First-principles data

1. MgNi₂Al (P4/mmm), uniaxial ε_[110] = +2.25%, ε⊥ = 0: AM05 density of states within about 0.2 eV of the Fermi level 0.543 states/eV per atom, mean Fermi velocity 4.963 10⁵ m/s, energy relative to the unstrained cell 4.090 meV/atom, uniaxial stress, positive in tension 4.812 GPa